Computed values

* Lu8Si4O19(O2) (P1): PBE0 net moment per formula unit 0.00 μB
* LuBiO3 (R3c): r2SCAN meta-GGA net moment per formula unit 0.00 μB
* Y4Rh3 (R-3m): r2SCAN meta-GGA net moment per formula unit 0.00 μB
* KMnMo2O8 (C2/m): r2SCAN meta-GGA net moment per formula unit 0.00 μB
* TiVS4 (P-3m1): DFT (PBE) (remark: another spin order may be lower) net moment per formula unit 0.74 μB
* Sc3CrC3 (Cmcm): r2SCAN meta-GGA net moment per formula unit 0.6 μB
* monoclinic MoO2 (P21/c): DFT (PBEsol) net moment per formula unit 0.00 μB
* Pd3InAs3 (P21): r2SCAN+rVV10 net moment per formula unit 0.00 μB
* Ni2WO6 (P2/c): r2SCAN+U (remark: the magnetic order is undecided) net moment per formula unit 1.00 μB
* Ti2Te3 (R-3c): r2SCAN+rVV10 net moment per formula unit 2.0 μB
* NbMnPt4Al2 (P4/mmm): r2SCAN meta-GGA (remark: not the ground state) net moment per formula unit 0.00 μB
* CaZrSiS2 (P4/nmm): r2SCAN meta-GGA net moment per formula unit 0.00 μB
* B2 ZrPd (Pm-3m): DFT-LDA net moment per formula unit 0.00 μB
* CuNiAs2O7 (P21): r2SCAN meta-GGA (remark: another spin order may be lower) net moment per formula unit 1.00 μB
* Na5Ca2 (R-3m): r2SCAN meta-GGA (remark: the magnetic order is undecided) net moment per formula unit 0.2 μB
* chalcopyrite AgGaSe2 (I-42d): r2SCAN meta-GGA net moment per formula unit 0.00 μB
* Fe2Zn3 (P-3m1): r2SCAN meta-GGA (remark: another spin order may be lower) net moment per formula unit 4.92 μB
* ZrCu3Al2 (P6/mmm): r2SCAN meta-GGA net moment per formula unit 0.52 μB
* Pb2OsI6 (P21/c): r2SCAN+rVV10 net moment per formula unit 0.00 μB
* NbMoCo8Al2 (P3m1): HSE06 hybrid DFT (remark: another spin order may be lower) net moment per formula unit 16.71 μB
* ReTeS (F-43m): r2SCAN+rVV10 net moment per formula unit 0.00 μB
* Cu2MnSnTe2S2 (C2): r2SCAN meta-GGA net moment per formula unit 0.00 μB
* HfMn4As2 (P42/mnm): r2SCAN meta-GGA (remark: doubtful; another spin order may be lower) net moment per formula unit 6.34 μB
* Sr6MgHf(BO3)6 (R-3): r2SCAN meta-GGA net moment per formula unit 0.00 μB
* ThOF2 (thorium oxyfluoride) (P63/m): r2SCAN meta-GGA net moment per formula unit 0.00 μB
* CuZr3Te6 (P21/m): r2SCAN meta-GGA net moment per formula unit 0.00 μB
* L12 Mn3Pt: DFT (PBE) net moment per formula unit 1.46 μB
* NiAgC4N4 (Cmcm): HSE06+D3(BJ) (remark: other calculations of this phase find no net moment) net moment per formula unit 1.0 μB
* CeRuSbO (P4/nmm): r2SCAN+SOC (remark: another spin order may be lower) net moment per formula unit 0.82 μB
* Heusler MnRh2Si: DFT-LDA net moment per formula unit 4.44 μB
* WReS2Se2 (P-6m2): SCAN (remark: another spin order may be lower) net moment per formula unit 0.58 μB
* Zn2NiO4 (Cmmm): r2SCAN meta-GGA net moment per formula unit 0.00 μB